Simulation summary

At the r2SCAN with HSE06 band edges level, the La2Ni3/6H-SiC(0001) interface (remark: this method failed its lab check) shows an n-SBH of 0.95 eV and a p-SBH of 1.96 eV.

According to HSE06, C8H8N2Br2 (C2/m) has a computed direct gap E_g^dir of 5.17 eV and a computed band gap including spin-orbit coupling of 5.04 eV.

At the r²SCAN level, Sc2(SeO3)3·3H2O (R3c, rhombohedral) shows a maximum thickness-shear-mode (TSM) coupling coefficient k² of 6.1 %, a thin-film piezo coefficient e31f (max.) of 0.32 C m⁻² and a largest energy harvesting figure of merit e_31,f²/ε of 1.5 GPa.

At the r2SCAN+rVV10 with HSE06 band edges level, V_Nb in LiNb6Cl19 (Pmma, orthorhombic) (crystallographic position 4j, x/a = 0.19, y/b = 0.5, z/c = 0.28) (remark: further charges may be stable) shows an emission FWHM at room temperature for hole capture in charge state -1 of 0.21 eV.

At the PBEsol level, CsBrCl2 (P63/mmc, hexagonal) (+1% isotropic strain within the (0001) plane) (remark: doubtful) shows a directionally averaged hole effective mass (harmonic mean) of 2.105 m_0.

According to r²SCAN, Cs2NaPbF6 (Fm-3m, cubic) has an energy above hull (E_hull) of 23 meV atom⁻¹, a cohesive energy per atom of 3.78 eV per atom, a ρ of 5.36 g/cm3 and a formation enthalpy with spin-orbit coupling of -2.692 eV per atom.

At the r²SCAN level, BaPt2CuGa4 (R-3m, rhombohedral) shows an interband imaginary permittivity ε″ at 3 eV of 8.3 and an interband imaginary permittivity ε″ at 5 eV of 6.4.

At the r²SCAN level, AgHf4S8 (R-3m, rhombohedral) shows a spectral width of the hyperbolic regime of 0.53 eV and an average interband dielectric loss factor ε″ over the 800–2500 nm band of 0.17.

At the diffusion Monte Carlo on cohesion (with LDA's fixed nodes, against r2SCAN) level, Mg3Al2Se6 (R-3m, rhombohedral) shows a cohesive energy correction ΔE_coh from diffusion quantum Monte Carlo of 0.01 eV per atom.

According to r2SCAN+rVV10, KMg4Bi3 (P4/mmm) has an electron DOS effective mass of 0.43 m_0, a conduction-band effective DOS at room temperature of 7e+18 cm⁻³, an E_CB2 − E_CB1 of 0.95 eV, a hole mass of 0.37 m_0, a hole density-of-states effective mass of 1.2 m_0 and an effective DOS N_v (T = 300 K) of 3.3e+19 cm⁻³.

At the r2SCAN+rVV10 level, C11H20AuClN2 (C2/c, monoclinic) shows an energy separation ΔE to the next valence band of 0.00 eV.

According to r2SCAN+U, Tl3Cu2CrF9 (C2/m, monoclinic) has a magnitude of C_Q(Cr) of 7.96 MHz and a highest ν_NQR(Cr) of 3.98 MHz.

At the HSE06 level, Mn3SiO4F2 (Pnma) shows an electronic contribution to the dielectric constant of 2.90, an index of refraction of 1.70, a double refraction of 0.020, a reflectivity below the band gap of 0.067 and an electronic part of the polarisability (α_el) of 11.2 Å³ per formula unit.

According to r²SCAN, CaIn2TiO6 (R3, rhombohedral) has a ρ of 5.63 g/cm3, an energy relative to the most stable decomposition products of 88 meV atom⁻¹ and a cohesive energy per atom of 5.42 eV per atom.

At the r²SCAN level, ordered RbTa0.5Nb0.5O3 (Fm-3m, cubic) shows an effective mass of electrons of 0.47 m_0.

According to r²SCAN, the PbBPO5 (10-10) surface (P3121, trigonal) (O-terminated, with O and PbP beneath, from the bulk band edges) has a surface electron affinity of 3.3 eV.

According to r²SCAN, ordered BaPd2Sb0.5As1.5 (P-4m2, tetragonal) has a zz component of the Ba electric-field-gradient tensor in its principal axis system of -1.26 ×10²¹ V/m², an electric field gradient asymmetry η at the barium nucleus of 0.92, a magnitude of C_Q(Ba) of 7.18 MHz, a highest ν_NQR(Ba) of 4.06 MHz, a zz component of the Sb electric-field-gradient tensor in its principal axis system of -24.3 ×10²¹ V/m² and an electric field gradient asymmetry η at the antimony nucleus of 0.00.

According to r²SCAN, Zn2SiS4 (I-42d, tetragonal) has a directionally averaged hole effective mass (harmonic mean) of 1.588 m_0.

According to r²SCAN, Ni3Cu3Zn2 (Pmmm, orthorhombic) has an atomic volume of 11 Å³/atom.

At the HSE06 level, the SrZnSn2 (110) surface (P21/m, monoclinic) (9.8 Å thick film) (remark: doubtful: it includes the strain energy of another functional's geometry) shows a surface energy per unit area of 0.5 J/m².

According to r2SCAN+rVV10, Ra2HfSe4 (I4/mmm, tetragonal) has a computed direct gap E_g,dir with spin-orbit coupling included of 0.83 eV.

At the r²SCAN level, Sc3TaFe8 (P3m1, trigonal) shows an average Bader volume per Sc atom of 10.8 Å^3, an average Bader volume per Ta atom of 17.6 Å^3 and an average Bader volume per Fe atom of 15.2 Å^3.

According to r²SCAN, Ra2CeOsO6 (Fm-3m, cubic) has an energy above hull (E_hull) of 0.0 meV atom⁻¹, a cohesive energy per atom of 5.87 eV per atom, a ρ of 9.36 g/cm3 and a formation enthalpy with spin-orbit coupling of -2.667 eV per atom.

According to r2SCAN with spin–orbit coupling, electron carriers in ZrSnF6 (P2/c, monoclinic) has a maximum PF/τ at room temperature of 9.2 ×10¹⁰ W/(m K² s), a maximum PF/τ at 600 K of 17 ×10¹⁰ W/(m K² s) and a maximum PF/τ at 900 K of 20 ×10¹⁰ W/(m K² s).